Simulation summary

formula  symmetry  method  remark  net magnetisation [μB per formula unit]
CsPt  Pm-3m  PBE  -  0.00
KCo2Nb3O10  P4/mmm  r2SCAN  another spin order may be lower  6.00
L12-ordered CrPt3  -  vdW-DF3-opt2  -  2.69
NiCu2Pt  F-43m  r2SCAN  another spin order may be lower  0.74
Y2Ni3B6  Cmmm  r2SCAN  -  0.57
CaLaCo4As4  P4/mmm  r2SCAN  the magnetic order is undecided  3.75
TiCu3Au  Cm  LDA  -  0.00
MnPd5  Cmmm  mBEEF  -  5.74
MnNiCo2Pd12  I4/mmm  r2SCAN  another spin order may be lower  12.84
NiRh3Al4  P4/mmm  r2SCAN  -  0.00
MgInGaTe4  I-4  r2SCAN  -  0.00
Ni9Ge2Si  P4/mmm  r2SCAN  -  0.31